DFT results

[optB88-vdW] In4Cd3 (R-3m), at 4.5 GPa: calculated E_gap = 0.0 eV
[DFT-HSE06] C₁₂H₂₀MgN₂ (P1̄): calculated E_gap = 2.6 eV
[r²SCAN+rVV10] CuSeO₃ (C2/m): calculated E_gap = 1.3 eV; vs experiment: CuSeO3 (phase not stated): band gap = 3.9 eV
[DFT-HSE06] lead tantalum niobium oxide (PbTaNbO₆) (P1): calculated E_gap = 4.0 eV
[DFT-HSE06] In₂AlIr₃Ru₃Zr₃ (Imm2) (remark: doubtful): calculated E_gap = 0.2 eV
[HSE06+D3] titanium platinum sulfide (Ti₃PtS₈) (R3̄m): calculated E_gap = 0.8 eV
[HSE12s] Zr-Ir-Ga compound ZrIrGa₂ (Cmcm), (110)-oriented surface, 7.7 Å film: calculated E_gap = 0.0 eV
[DFT-HSE06] MnNi₂SbO₆ (P1): calculated E_gap = 2.4 eV
[DFT-HSE06] zirconium tin selenide (ZrSn₂Se₄) (C2/m): calculated E_gap = 1.2 eV
[DFT-HSE06] strontium hafnium iridium oxide (Sr₂HfIrO₆) (C2/m): calculated E_gap = 0.2 eV
[DFT-HSE06] Ba₄AsSe₂I (P2/m): calculated E_gap = 1.0 eV
[DFT-HSE06] Mg-Ag-Bi compound MgAgBi (R3m): calculated E_gap = 0.0 eV
[DFT-HSE06] PbHgSe2 (Amm2), at 1 GPa: calculated E_gap = 0.0 eV
[DFT-r2SCAN] Sr-Ir-Cu-Ga compound Sr₂Ir₃CuGa₄ (P4̄m2): calculated E_gap = 0.0 eV
[r²SCAN+rVV10] C₂₅H₃₄O₃ (P1): calculated E_gap = 3.2 eV
[v2-sregTM] CBr₂Se₄ (Pna2₁), +1.5% uniaxial strain along [010]: calculated E_gap = 1.7 eV
[DFT-r2SCAN] silver gallium tin oxide (AgGa₁₆Sn₇O₃₂) (Cm): calculated E_gap = 0.8 eV
[DFT-HSE06] indium chromium selenide (InCrSe₂) (R3m): calculated E_gap = 0.0 eV
[DFT-r2SCAN] La-Mg compound La₅Mg₂ (C2/m): calculated E_gap = 0.0 eV
[r²SCAN+rVV10] potassium osmium oxide (KOsO₃) (R3̄): calculated E_gap = 0.8 eV
[DFT-HSE06] ThCF (C2/m): calculated E_gap = 0.0 eV
[MS2] Ti-Mo-Ir compound Ti₃MoIr₂ (Cmmm): calculated E_gap = 0.0 eV
[DFT-r2SCAN] CaCu5-type Pt₅Nd (remark: 4f levels left out): calculated E_gap = 0.0 eV
[MS2] BiSrPbSbO₆ (F4̄3m): calculated E_gap = 1.3 eV
[DFT-HSE06] NaP3O8 (C2/m): calculated E_gap = 6.8 eV
[DFT-HSE06] InGa3O6 (P-1): calculated E_gap = 3.8 eV; vs experiment: (In0.25Ga0.75)2O3 (alloy): band gap = 4.55 eV (film)
[DFT-HSE06] LiTlSe₂O₈ (C2/m): calculated E_gap = 3.2 eV
[DFT-HSE06] strontium europium iridium oxide (Sr₇EuIr₂O₁₂) (R32): calculated E_gap = 0.0 eV
[DFT-HSE06] Hf₀.₉Zr₀.₁S₃ (P2₁/m), randomly substituted solid solution: calculated E_gap = 2.0 eV
[DFT-HSE06] C₁₂H₇N₃OS (Cc): calculated E_gap = 3.9 eV
[DFT-HSE06] C₁₂H₁₆Br₂O₂ (P1̄): calculated E_gap = 4.4 eV
[DFT-HSE06] CaTe₂O₅ (P2₁/c): calculated E_gap = 4.7 eV